DFT results

1. As1 Cl9 (space group P-1): r2SCAN+D4 volume of the unit cell (Z = 2) 589.0 Å³
2. GeSi9C10 (space group Cm): DFT-r2SCAN volume of the unit cell 419.6 Å³, number of formula units Z 2
3. Ag3 Au3 In5 Sn1 (space group P3m1): N12 volume of the unit cell (12 atoms) 271.1 Å³, volume per atom 22.59 Å³
4. Cs1 N3 Th2 (space group P-3m1): r2SCAN+rVV10 volume of the unit cell (6 atoms) 122.6 Å³
5. C4H12Br4FeN (space group F-43m): HSE06+D3 volume of the unit cell 1361 Å³, number of atoms in the cell 88
6. Al2 Pd1 Pt9 (space group P4/mmm): DFT-r2SCAN volume of the unit cell (Z = 1) 178.6 Å³
7. TiSe2 (space group R3m): HSE06+D3(BJ) volume of the unit cell (hexagonal axes) 185.2 Å³, number of formula units Z 3, volume per atom 20.58 Å³
8. trigonal Se (space group P3121): MS2 volume of the unit cell (3 atoms) 88.32 Å³, volume per atom 29.44 Å³
9. Ge1 O12 Si2 Sn3 (space group P2): rigid-ion Morse (force field) volume of the unit cell 273.8 Å³, number of atoms in the cell 18
10. Al1 Ba1 Sr2 (space group P4mm): DFT-HSE06 volume of the unit cell 183.1 Å³, number of atoms in the cell 4, volume per atom 45.77 Å³
11. In3Al2As4Sb (space group R3m): optB88-vdW volume of the unit cell (hexagonal axes, 30 atoms) 858.8 Å³
12. Co1 Rh1 Se4 V1 (space group Cm): PET-OMat-S (machine-learned potential) volume of the unit cell (Z = 2) 244.4 Å³, volume per atom 17.45 Å³
13. C7 Ca6 Mg1 O21 (space group R-3): DFT-r2SCAN volume of the unit cell (hexagonal axes) 2463 Å³, number of atoms in the cell 210
14. bilayer ruthenate Ca3Ru2O7: r2SCAN+rVV10 volume of the unit cell 575.0 Å³, number of formula units Z 4, volume per atom 11.98 Å³
15. ZnIn2SnN4 (space group I-4): DFT-PBEsol volume of the unit cell 230.7 Å³, number of formula units Z 2
16. B4 O12 Si3 (space group I-43d): DFT-r2SCAN volume of the unit cell (Z = 4) 1053 Å³
17. I1 Mo2 Nb1 Te5 (space group Pmmn): DFT-r2SCAN volume of the unit cell 998.3 Å³, number of atoms in the cell 36, volume per atom 27.73 Å³
18. N3 W1 Y1 (space group P21/m): DFT-r2SCAN volume of the unit cell (Z = 2) 156.2 Å³
19. As2 Cd1 Zn2 (space group R-3m): rev-vdW-DF2 volume of the unit cell (hexagonal axes) 309.7 Å³, number of atoms in the cell 15, volume per atom 20.64 Å³
20. Ge2 Pd6 Sc1 (space group P-62m): r2SCAN-L volume of the unit cell 142.0 Å³, number of formula units Z 1
21. Mo3 V1 (space group Fm-3m): PET-OMat-S (machine-learned potential) volume of the unit cell 242.4 Å³, number of formula units Z 4
22. Ba1 Se3 Ti1 (space group P3m1): PET-OMat-S (machine-learned potential) volume of the unit cell 138.8 Å³, number of formula units Z 1, volume per atom 27.75 Å³
23. Ag1 As3 Si2 (space group Cmc21): HSEsol volume of the unit cell 520.6 Å³, number of atoms in the cell 24, volume per atom 21.69 Å³
24. N8 Si1 Ti7 (space group Fm-3m): DFT-PBEsol volume of the unit cell 583.0 Å³, number of atoms in the cell 64, volume per atom 9.110 Å³